First-principles data

| formula | symmetry | case | theory | remark | result | expt. |
|---|---|---|---|---|---|---|
| monoclinic MnTa2Se4 | #12 | temperature: 600 K | r2SCAN | metallic, and in good metals electrons carry most of the heat; the lattice part leaves out scattering by electrons, so may be too high | lattice contribution to the thermal conductivity 1.6 W m-1 K-1; lattice contribution to thermal conductivity in the isotopically pure limit 1.6 W m-1 K-1; κ_lat (grain size 100 nm) 1.3 W m-1 K-1; lattice thermal diffusivity α_L 0.79 mm²/s; constant-volume volumetric heat capacity ρc_v 2.02 MJ/(m³ K); heat-capacity-weighted anharmonic linewidth (% of frequency) 3.7 | - |
| rhombohedral TlErTe2 | #166 | temperature: 300 K | r2SCAN+rVV10 | - | lattice contribution to the thermal conductivity 1.3 W m-1 K-1; lattice contribution to thermal conductivity in the isotopically pure limit 1.3 W m-1 K-1; κ_lat (grain size 100 nm) 1.0 W m-1 K-1; lattice thermal diffusivity α_L 1.1 mm²/s; constant-volume volumetric heat capacity ρc_v 1.22 MJ/(m³ K); heat-capacity-weighted anharmonic linewidth (% of frequency) 3.1 | - |
| CaSn2O5 | Cmcm | at 300 K | r2SCAN | - | a-axis lattice thermal conductivity 5.9 W m-1 K-1; lattice thermal conductivity along [010] 4.1 W m-1 K-1; κ_lat (c axis) 4.6 W m-1 K-1 | - |
| Y2Ag2Se3S | Cm | at 300 K | r2SCAN | - | a-axis lattice thermal conductivity 1.5 W m-1 K-1; lattice thermal conductivity along [010] 1.5 W m-1 K-1; κ_lat (c axis) 1.4 W m-1 K-1 | - |
| monoclinic InP3O9 | #9 | temperature: 600 K | r2SCAN | - | a-axis lattice thermal conductivity 1.2 W m-1 K-1; lattice thermal conductivity along [010] 1.2 W m-1 K-1; κ_lat (c axis) 1.3 W m-1 K-1 | - |
| Ba4La2RuSbO12 | C2/m | at 300 K | r2SCAN | - | a-axis lattice thermal conductivity 1.5 W m-1 K-1; lattice thermal conductivity along [010] 1.4 W m-1 K-1; κ_lat (c axis) 1.4 W m-1 K-1 | - |
| tetragonal Ag3Hg2In3Te8 | #81 | temperature: 300 K | r2SCAN+rVV10 | - | lattice contribution to the thermal conductivity 0.68 W m-1 K-1; lattice contribution to thermal conductivity in the isotopically pure limit 0.68 W m-1 K-1; κ_lat (grain size 100 nm) 0.50 W m-1 K-1; lattice thermal diffusivity α_L 0.56 mm²/s; constant-volume volumetric heat capacity ρc_v 1.20 MJ/(m³ K); heat-capacity-weighted anharmonic linewidth (% of frequency) 5.5 | - |
| double perovskite LiNd2OsO6 | - | temperature: 300 K | r2SCAN | - | a-axis lattice thermal conductivity 3.7 W m-1 K-1; lattice thermal conductivity along [010] 3.0 W m-1 K-1; κ_lat (c axis) 4.0 W m-1 K-1 | - |
| orthorhombic HgZnTe2 | #31 | temperature: 300 K | r2SCAN+rVV10 | - | a-axis lattice thermal conductivity 1.3 W m-1 K-1; lattice thermal conductivity along [010] 0.82 W m-1 K-1; κ_lat (c axis) 1.1 W m-1 K-1 | - |
| monoclinic BaGa2As2 | #14 | temperature: 600 K | r2SCAN+rVV10 | - | a-axis lattice thermal conductivity 1.1 W m-1 K-1; lattice thermal conductivity along [010] 1.2 W m-1 K-1; κ_lat (c axis) 1.5 W m-1 K-1 | - |
| orthorhombic CaV2O(PO4)2 | #62 | temperature: 600 K | r2SCAN+U | - | lattice contribution to the thermal conductivity 1.4 W m-1 K-1; lattice contribution to thermal conductivity in the isotopically pure limit 1.4 W m-1 K-1; κ_lat (grain size 100 nm) 1.4 W m-1 K-1; lattice thermal diffusivity α_L 0.48 mm²/s; constant-volume volumetric heat capacity ρc_v 3.01 MJ/(m³ K); heat-capacity-weighted anharmonic linewidth (% of frequency) 7.7 | - |
| hexagonal SrCoOSe | #186 | temperature: 300 K | r2SCAN | - | lattice contribution to the thermal conductivity 7.6 W m-1 K-1; lattice contribution to thermal conductivity in the isotopically pure limit 7.7 W m-1 K-1; κ_lat (grain size 100 nm) 5.4 W m-1 K-1; lattice thermal diffusivity α_L 4.1 mm²/s; constant-volume volumetric heat capacity ρc_v 1.86 MJ/(m³ K); heat-capacity-weighted anharmonic linewidth (% of frequency) 1.0 | - |
| orthorhombic Ca2Ge | - | temperature: 300 K | r2SCAN | - | a-axis lattice thermal conductivity 1.8 W m-1 K-1; lattice thermal conductivity along [010] 1.9 W m-1 K-1; κ_lat (c axis) 1.7 W m-1 K-1 | - |
| TlV3O6(SeO3)2 | P63 | at 300 K | r2SCAN+rVV10 | - | lattice contribution to the thermal conductivity 1.1 W m-1 K-1; lattice contribution to thermal conductivity in the isotopically pure limit 1.2 W m-1 K-1; κ_lat (grain size 100 nm) 1.1 W m-1 K-1; lattice thermal diffusivity α_L 0.50 mm²/s; constant-volume volumetric heat capacity ρc_v 2.25 MJ/(m³ K) | - |
| orthorhombic CaAgAs | #62 | temperature: 300 K | r2SCAN | - | a-axis lattice thermal conductivity 1.3 W m-1 K-1; lattice thermal conductivity along [010] 1.5 W m-1 K-1; κ_lat (c axis) 1.1 W m-1 K-1 | - |
| monoclinic HgCdTe2 | #8 | temperature: 300 K | r2SCAN+rVV10 | - | lattice contribution to the thermal conductivity 0.61 W m-1 K-1; lattice contribution to thermal conductivity in the isotopically pure limit 0.61 W m-1 K-1; κ_lat (grain size 100 nm) 0.50 W m-1 K-1; lattice thermal diffusivity α_L 0.52 mm²/s; constant-volume volumetric heat capacity ρc_v 1.17 MJ/(m³ K); heat-capacity-weighted anharmonic linewidth (% of frequency) 6.0 | - |
| trigonal La3Ga5HfO14 | #150 | temperature: 300 K | r2SCAN | - | a-axis lattice thermal conductivity 1.2 W m-1 K-1; lattice thermal conductivity along [010] 1.2 W m-1 K-1; κ_lat (c axis) 1.8 W m-1 K-1 | - |
| tetragonal BaNi2Sn2O7 | #139 | temperature: 300 K | r2SCAN+U | - | lattice contribution to the thermal conductivity 6.1 W m-1 K-1; lattice contribution to thermal conductivity in the isotopically pure limit 6.2 W m-1 K-1; κ_lat (grain size 100 nm) 4.6 W m-1 K-1; lattice thermal diffusivity α_L 2.2 mm²/s; constant-volume volumetric heat capacity ρc_v 2.73 MJ/(m³ K); heat-capacity-weighted anharmonic linewidth (% of frequency) 2.0 | - |
| chalcopyrite ZnSnP2 | I-42d | at 600 K | r2SCAN | - | a-axis lattice thermal conductivity 16 W m-1 K-1; lattice thermal conductivity along [010] 16 W m-1 K-1; κ_lat (c axis) 17 W m-1 K-1 | - |
| RbLi6(BO3)2F | Pnma | at 300 K | r2SCAN | - | lattice contribution to the thermal conductivity 1.5 W m-1 K-1; lattice contribution to thermal conductivity in the isotopically pure limit 1.6 W m-1 K-1; κ_lat (grain size 100 nm) 1.4 W m-1 K-1; lattice thermal diffusivity α_L 0.58 mm²/s; constant-volume volumetric heat capacity ρc_v 2.60 MJ/(m³ K); heat-capacity-weighted anharmonic linewidth (% of frequency) 4.5 | - |
| orthorhombic MgB7 | #74 | temperature: 600 K | r2SCAN | - | a-axis lattice thermal conductivity 6.9 W m-1 K-1; lattice thermal conductivity along [010] 4.1 W m-1 K-1; κ_lat (c axis) 6.4 W m-1 K-1 | - |
| rhombohedral Sb2Te3 | - | temperature: 300 K | r2SCAN+rVV10 | - | a-axis lattice thermal conductivity 2.0 W m-1 K-1; lattice thermal conductivity along [010] 2.0 W m-1 K-1; κ_lat (c axis) 0.68 W m-1 K-1 | thermal conductivity 4 W/(m K) (in the basal plane, bulk, approximate), thermal conductivity 1 W/(m K) (along c, bulk, approximate) |
| CaMg14NiO16 | Pmmm | at 600 K | r2SCAN+U | - | a-axis lattice thermal conductivity 11 W m-1 K-1; lattice thermal conductivity along [010] 11 W m-1 K-1; κ_lat (c axis) 11 W m-1 K-1 | - |
| monoclinic Bi2CoSnO6 | #14 | temperature: 300 K | r2SCAN+U | - | lattice contribution to the thermal conductivity 1.4 W m-1 K-1; lattice contribution to thermal conductivity in the isotopically pure limit 1.4 W m-1 K-1; κ_lat (grain size 100 nm) 1.3 W m-1 K-1; lattice thermal diffusivity α_L 0.53 mm²/s; constant-volume volumetric heat capacity ρc_v 2.70 MJ/(m³ K); heat-capacity-weighted anharmonic linewidth (% of frequency) 7.3 | - |
| Zn4TeSe2S | I-42m | at 300 K | r2SCAN | - | lattice contribution to the thermal conductivity 13 W m-1 K-1; lattice contribution to thermal conductivity in the isotopically pure limit 13 W m-1 K-1; κ_lat (grain size 100 nm) 5.2 W m-1 K-1; lattice thermal diffusivity α_L 7.5 mm²/s; constant-volume volumetric heat capacity ρc_v 1.68 MJ/(m³ K); heat-capacity-weighted anharmonic linewidth (% of frequency) 1.2 | - |
| 8H-SiC | - | temperature: 300 K | r2SCAN | - | lattice contribution to the thermal conductivity 350 W m-1 K-1; lattice contribution to thermal conductivity in the isotopically pure limit 400 W m-1 K-1; κ_lat (grain size 100 nm) 86 W m-1 K-1; lattice thermal diffusivity α_L 170 mm²/s; constant-volume volumetric heat capacity ρc_v 2.14 MJ/(m³ K); heat-capacity-weighted anharmonic linewidth (% of frequency) 0.13 | SiC (6H, P63mc): thermal conductivity 4.9 W/(cm K) (300 K) |
| rhombohedral GaCr3VTe8 | #160 | temperature: 600 K | r2SCAN+rVV10 | metallic, and in good metals electrons carry most of the heat; the lattice part leaves out scattering by electrons, so may be too high | a-axis lattice thermal conductivity 0.67 W m-1 K-1; lattice thermal conductivity along [010] 0.67 W m-1 K-1; κ_lat (c axis) 0.73 W m-1 K-1 | - |
| breyite (CaSiO3) | - | temperature: 600 K | r2SCAN | - | lattice contribution to the thermal conductivity 1.9 W m-1 K-1; lattice contribution to thermal conductivity in the isotopically pure limit 1.9 W m-1 K-1; κ_lat (grain size 100 nm) 1.7 W m-1 K-1; lattice thermal diffusivity α_L 0.64 mm²/s; constant-volume volumetric heat capacity ρc_v 2.91 MJ/(m³ K); heat-capacity-weighted anharmonic linewidth (% of frequency) 4.2 | - |
| hexagonal Mn3Sn | - | temperature: 600 K | r2SCAN | metallic, and in good metals electrons carry most of the heat; the lattice part leaves out scattering by electrons, so may be too high | a-axis lattice thermal conductivity 2.4 W m-1 K-1; lattice thermal conductivity along [010] 2.4 W m-1 K-1; κ_lat (c axis) 3.1 W m-1 K-1 | - |
| monoclinic Fe(PO4)F | #15 | temperature: 300 K | r2SCAN+U | - | lattice contribution to the thermal conductivity 4.0 W m-1 K-1; lattice contribution to thermal conductivity in the isotopically pure limit 4.0 W m-1 K-1; κ_lat (grain size 100 nm) 3.3 W m-1 K-1; lattice thermal diffusivity α_L 1.6 mm²/s; constant-volume volumetric heat capacity ρc_v 2.44 MJ/(m³ K); heat-capacity-weighted anharmonic linewidth (% of frequency) 2.7 | - |
| cubic Cs4SiTe4 | #218 | temperature: 300 K | r2SCAN+rVV10 | - | lattice contribution to the thermal conductivity 0.39 W m-1 K-1; lattice contribution to thermal conductivity in the isotopically pure limit 0.39 W m-1 K-1; κ_lat (grain size 100 nm) 0.34 W m-1 K-1; lattice thermal diffusivity α_L 0.46 mm²/s; constant-volume volumetric heat capacity ρc_v 0.85 MJ/(m³ K); heat-capacity-weighted anharmonic linewidth (% of frequency) 4.8 | - |
| trigonal MgZn4Te5 | #156 | temperature: 300 K | r2SCAN+rVV10 | - | a-axis lattice thermal conductivity 12 W m-1 K-1; lattice thermal conductivity along [010] 12 W m-1 K-1; κ_lat (c axis) 7.6 W m-1 K-1 | - |